Compound; Space group; Functional; Result
scandium niobate; C2/c; DFT-PBEsol; volume of the conventional unit cell (Z = 4) 259.3 Å³
CaAgTlIn; P21/m; DFT-r2SCAN; "unit-cell volume 199.7 Å³; number of atoms in the cell 8"
Al5GaP6; P31m; DFT-PBEsol; "cell volume V (Z = 1) 246.6 Å³; volume per atom 20.55 Å³"
Sr7ZnSn8O24; P-4m2; r²SCANh; "conventional cell volume 515.2 Å³; number of formula units Z 1; volume per atom 12.88 Å³"
BaAu6Ge; R-3m; MACE-MPA-0 (machine-learned potential); cell volume (hexagonal axes, 24 atoms) 566.2 Å³
CaLiAs; P-62m; PET-OMat-S (machine-learned potential); "volume of the unit cell (Z = 3) 190.0 Å³; volume per atom 21.11 Å³"
Pt3TlAs; P4/nmm; r²SCAN+rVV10; "volume of the unit cell 183.1 Å³; number of formula units Z 2"
BeInAlTe4; I-4; MACE-MPA-0 (machine-learned potential); "unit cell volume 444.3 Å³; number of atoms in the cell 14; volume per atom 31.73 Å³"
ZrTiRh; P4/nmm; DFT-HSE06; volume of the conventional unit cell (Z = 2) 102.4 Å³
zinc-blende Si0.5Ge0.5; -; GFN1-xTB (tight binding); "volume of the unit cell (8 atoms) 185.1 Å³; volume per atom 23.14 Å³"
Y2Ni; Pnma; DFT-r2SCAN; unit cell volume (Z = 4) 283.3 Å³
copper(I) sulfate; Fddd; r²SCAN+D4; "unit cell volume 686.0 Å³; number of atoms in the cell 56; volume per atom 12.25 Å³"
ordered W0.25Mo0.75; P4/mmm; PET-MAD-S 1.6 (machine-learned potential); unit cell volume (4 atoms) 63.45 Å³
ordered Sr0.5Ca0.5Br2; Cmmm; PET-MAD-S 1.6 (machine-learned potential); unit-cell volume (12 atoms) 437.5 Å³
RuCu7; Fm-3m; DFT-r2SCAN; unit cell volume (Z = 4) 378.2 Å³
Co3Si; P63/mmc; GFN1-xTB (tight binding); "cell volume (Z = 2) 83.86 Å³; volume per atom 10.48 Å³"